Computed values

## InRu₄Zr₅ (P4/mmm), +2.4% uniaxial deformation along [100], cell otherwise fixed
DFT-HSE06 results
calculated electronic band gap: 0.00 eV

## LiMg3Zn (Cmcm)
DFT-r2SCAN results
Li–Mg nearest-neighbor distance: 2.84 Å
Mg–Zn nearest-neighbor distance: 2.84 Å

## Fe₅Ni (P2/m)
PET-OMat-S (machine-learned potential) results
frequency of the lowest Γ-point optical mode (negative values denote imaginary frequencies): -49.52 cm-1

## ordered Mg₀.₂₅Zn₀.₇₅WO₄ (P2), n-type conduction
HSE06 + spin-orbit coupling results
S at carrier concentration 1e+18 cm⁻³ and T = 300 K: -561 uV/K
S at carrier concentration 1e+19 cm⁻³ and T = 300 K: -364 uV/K
S at carrier concentration 1e+20 cm⁻³ and T = 300 K: -180 uV/K
S at carrier concentration 1e+21 cm⁻³ and T = 300 K: -58 uV/K

## VRuCoPt (Pmmm), neutral Pt-on-V antisite, 32-atom cell
DFT-r2SCAN results
mean radial displacement of the defect's first coordination shell (positive outward): 0.045 Å
greatest distance moved by any host atom: 0.081 Å

## NbPtZn (P-6m2)
revTPSS results
volume: 15.2 Å^3/atom

## BaK₂O₅Os (Immm)
DFT-r2SCAN results
magnitude of the Ba quadrupole coupling constant: 80.6 MHz
highest nuclear quadrupole resonance frequency of barium: 40.4 MHz

## InPdY (P6̄2m)
OFR2 results
volume: 21.2 Å^3/atom